the YGe(100) surface (No. 62) (3.9 Å slab) was studied in PBEsol, where its DOS within ~0.2 eV of E_F equals 1.162 states/eV per atom.
Within M06-SX, HfRh6Sn (No. 123) is found to have a DOS within ~0.2 eV of E_F of 0.318 states/eV per atom.
A sheet of HfBiTe was studied in LDA, where its DOS within ~0.2 eV of E_F equals 0.459 states/eV per atom.
MoCr2C (No. 63) (uniaxial [100] strain of +0.75%) was studied in r²SCAN, where its DOS within ~0.2 eV of E_F equals 0.703 states/eV per atom, its strain energy equals 0.656 meV/atom and its uniaxial stress (tension positive) equals 2.779 GPa.